Compound & Space group & Functional & Result \\
\hline
InNi2O4 & Fd-3m & r²SCAN+U & oxygen electric field gradient (EFG) asymmetry parameter 0.00; unsigned quadrupole coupling constant (QCC) of O 1.05 MHz; highest-frequency O NQR line 0.316 MHz \\
SnPt6Ba2B & R-3m & r2SCAN & barium electric field gradient (EFG) asymmetry parameter 0.00; Vzz at the Sn nucleus -20.0 ×10²¹ V/m²; tin electric field gradient (EFG) asymmetry parameter 0.00 \\
IrMnO6 & C2 & r²SCAN+rVV10 & manganese electric field gradient (EFG) asymmetry parameter 0.95 \\
Ba2PdAu4Ge3 & P-4m2 & r2SCAN & barium electric field gradient (EFG) asymmetry parameter 0.99; unsigned quadrupole coupling constant (QCC) of Ba 5.47 MHz; highest-frequency Ba NQR line 3.15 MHz; Vzz at the Pd nucleus 4.32 ×10²¹ V/m²; palladium electric field gradient (EFG) asymmetry parameter 0.00 \\
GeBSe4 & I4_1/a & r²SCAN+rVV10 & selenium electric field gradient (EFG) asymmetry parameter 0.77 \\
Ir2TaHf & P4/mmm & r2SCAN & hafnium electric field gradient (EFG) asymmetry parameter 0.00; tantalum electric field gradient (EFG) asymmetry parameter 0.00 \\
MgHf2Rh4Zn & R-3m & r2SCAN & zinc electric field gradient (EFG) asymmetry parameter 0.00; unsigned quadrupole coupling constant (QCC) of Zn 0.123 MHz; highest-frequency Zn NQR line 0.037 MHz \\
RhIrB2O6 & R-3 & r2SCAN & rhodium electric field gradient (EFG) asymmetry parameter 0.00; boron electric field gradient (EFG) asymmetry parameter 0.00 \\
La2CoGa6 & Fm-3m & r2SCAN & gallium electric field gradient (EFG) asymmetry parameter 0.13; unsigned quadrupole coupling constant (QCC) of Ga 3.32 MHz; highest-frequency Ga NQR line 1.67 MHz \\
Cu5PtPd2 & I4/mmm & r2SCAN & palladium electric field gradient (EFG) asymmetry parameter 0.00 \\
IrLa2 & P4_2/mnm & r2SCAN & lanthanum electric field gradient (EFG) asymmetry parameter 0.51 \\
Ta3AgBa4O12 & Im-3m & r2SCAN & tantalum electric field gradient (EFG) asymmetry parameter 0.00; unsigned quadrupole coupling constant (QCC) of Ta 6214 MHz; highest-frequency Ta NQR line 1332 MHz \\
LiCsB2Br8 & R-3 & r²SCAN+rVV10 & boron electric field gradient (EFG) asymmetry parameter 0.00; unsigned quadrupole coupling constant (QCC) of B 0.121 MHz; highest-frequency B NQR line 0.061 MHz \\
Al2CuIr2CoV2 & P-4m2 & r2SCAN & copper electric field gradient (EFG) asymmetry parameter 0.00; unsigned quadrupole coupling constant (QCC) of Cu 0.967 MHz; highest-frequency Cu NQR line 0.483 MHz; Vzz at the Al nucleus -0.29 ×10²¹ V/m²; aluminum electric field gradient (EFG) asymmetry parameter 0.95; unsigned quadrupole coupling constant (QCC) of Al 1.03 MHz \\
ordered Mg0.75Cd0.25Te & P-43m & r²SCAN+rVV10 & tellurium electric field gradient (EFG) asymmetry parameter 0.00 \\
NiN2O6 & Pa-3 & r²SCAN+U & oxygen electric field gradient (EFG) asymmetry parameter 0.60; unsigned quadrupole coupling constant (QCC) of O 13.4 MHz; highest-frequency O NQR line 3.77 MHz \\
AlPtRhHf & I-4m2 & r2SCAN & hafnium electric field gradient (EFG) asymmetry parameter 0.00; Vzz at the Rh nucleus -5.87 ×10²¹ V/m²; rhodium electric field gradient (EFG) asymmetry parameter 0.00 \\
spinel CdIn2Se4 & Fd-3m & r²SCAN+rVV10 & selenium electric field gradient (EFG) asymmetry parameter 0.00 \\
Al2Ir3Nb & P4/mmm & r2SCAN & niobium electric field gradient (EFG) asymmetry parameter 0.00; Vzz at the Al nucleus -0.16 ×10²¹ V/m²; aluminum electric field gradient (EFG) asymmetry parameter 0.00 \\
Hf2MgSc2 & P-3m1 & r2SCAN & hafnium electric field gradient (EFG) asymmetry parameter 0.00; unsigned quadrupole coupling constant (QCC) of Hf 1478 MHz; highest-frequency Hf NQR line 317 MHz \\
Pt9CrHf2 & P4/mmm & r2SCAN & hafnium electric field gradient (EFG) asymmetry parameter 0.00; Vzz at the Cr nucleus -2.25 ×10²¹ V/m²; chromium electric field gradient (EFG) asymmetry parameter 0.00 \\
AuNiYSi2 & I-4m2 & r2SCAN & silicon electric field gradient (EFG) asymmetry parameter 0.01 \\
Sr2BaF & Fd-3m & r²SCAN+rVV10 & strontium electric field gradient (EFG) asymmetry parameter 0.00 \\
Sc2RuGa3 & P63/mmc & r2SCAN & scandium electric field gradient (EFG) asymmetry parameter 0.00; ruthenium electric field gradient (EFG) asymmetry parameter 0.00; Vzz at the Ga nucleus -8.51 ×10²¹ V/m²; unsigned quadrupole coupling constant (QCC) of Ga 35.2 MHz; highest-frequency Ga NQR line 17.6 MHz \\